DFT results

Q: What does r2SCAN+rVV10 with HSE06 band edges give for the H vacancy in C22H24N4O4Zn (No. 2) (Wyckoff position 2i (0.35, 0.5, 0.93), chemical potentials set by the decomposition products)?
A: The formation energy with Fermi level in mid gap is 1.02 eV.

Q: What does LDA give for KNa2Au3BiSb (No. 160)?
A: The lowest optical phonon at the zone centre (negative if imaginary) is 40.79 cm⁻¹.

Task: estimate the RPA on RPBE's orbitals, for r2SCAN+rVV10's lowest face result for the zirconium tantalum carbide ZrTa2C (No. 65).
Answer: surface energy by the RPA 2.55 J/m²

Q: What does r2SCAN+rVV10 give for CdPoAt (No. 12)?
A: The volume is 40 Å³/atom.